Calculated properties

At the r²SCAN level, BaAg2ZnSn [Imm2] shows a formation energy of -0.32 eV per atom.
At the r²SCAN level, YRuPd2Ga4 [R-3m] shows a colour CIELAB (L*) of 75, a colour CIELAB (a*) of 2, a colour CIELAB (b*) of 2 and a colour CIELAB (C*) of 3.
At the r2SCAN+rVV10 level, Sr3BaP2Br2 [Cm] shows a mean Bader charge (Ba) of 1.35 e, a mean Bader charge (Sr) of 1.46 e, a mean Bader charge (P) of -2.00 e and a mean Bader charge (Br) of -0.87 e.
At the r²SCAN level, chalcopyrite ZnSnAs2 [I-42d] (-0.5% biaxial strain in the (001) plane) shows a lowest optical phonon at the zone centre (negative if imaginary) of 65.47 cm⁻¹.
At the r²SCAN level, Cr2NiPd6 [Fmmm] shows a magnetic moment of 0.00 μB per atom.
At the r²SCAN level, the (201) facet of PtWSi4 [Cmce] shows a surface energy of 1.31 J/m².
According to r2SCAN+rVV10, C12H13BrO3 [P21] has a nearest neighbours (H–O) of 0.98 Å, a nearest neighbours (C–H) of 1.08 Å, a nearest neighbours (C–C) of 1.38 Å, a nearest neighbours (C–O) of 1.39 Å and a nearest neighbours (C–Br) of 1.91 Å.
At the r²SCAN level, AlAuPd [P-62m] shows a unscreened plasma energy of free electrons of 5.37 eV, a least unscreened plasma energy over polarisations of 5.17 eV, a plasmonic quality −ε1/ε2 at 633 nm of 0.24, a sunlight absorbed by an opaque piece of 38 %, a daylight through a 10 nm film of 19 % and a width of hyperbolic range of 0.00 eV.